First-principles data

La4Ag3Au in Pm, monoclinic by r2SCAN meta-GGA -> volume of the conventional unit cell (Z = 1) 227.0 Å³
HfZrGa2 in I-4m2, tetragonal by MACE-MPA-0 (machine-learned potential) -> unit cell volume 303.1 Å³, number of formula units Z 4, volume per atom 18.94 Å³
YNaGe2S4 in P2/m, monoclinic by DFT-LDA -> cell volume (Z = 1) 159.9 Å³
NaC4 in Immm, orthorhombic by optB86b-vdW -> volume of the conventional unit cell 306.6 Å³, number of atoms in the cell 20
ordered CdS0.25Se0.75 in Pmn21, orthorhombic by HISS -> cell volume (16 atoms) 441.6 Å³
LaYPt2 in Amm2, orthorhombic by r2SCAN meta-GGA -> unit cell volume (8 atoms) 189.5 Å³
Rb2NaInI4 in P2/m, monoclinic by PET-OMat-S (machine-learned potential) -> unit cell volume 367.1 Å³, number of atoms in the cell 8
Cs2NaVTe4 in C2, monoclinic by r2SCAN+rVV10 -> volume of the unit cell (16 atoms) 668.6 Å³
PtNi2Ge4 in R-3m, rhombohedral by DFT (PBEsol) -> cell volume (hexagonal axes, Z = 3) 318.0 Å³, volume per atom 15.14 Å³
InAg2BiSb2 in R3m, rhombohedral by PET-OMat-S (machine-learned potential) -> unit cell volume (hexagonal axes, Z = 3) 495.6 Å³, volume per atom 27.53 Å³
Y2RuNi in Fm-3m, cubic by SevenNet-0 (machine-learned potential) -> unit cell volume (16 atoms) 316.3 Å³
Hf2PtNiSn2 in R3m, rhombohedral by DFT (PBEsol) -> unit cell volume (hexagonal axes) 353.5 Å³, number of atoms in the cell 18, volume per atom 19.64 Å³
GaBF4 in I-42m, tetragonal by r2SCAN+rVV10 -> cell volume 177.7 Å³, number of formula units Z 2
AgZnGaS3 in I-42d by r2SCAN meta-GGA -> unit cell volume 999.4 Å³, number of atoms in the cell 48
ordered In0.5Ga0.5P0.25As0.75 in P3m1, trigonal by r2SCAN meta-GGA -> unit-cell volume (8 atoms) 199.4 Å³
MgNi in P63/mmc, hexagonal by r2SCAN meta-GGA -> cell volume (Z = 6) 171.1 Å³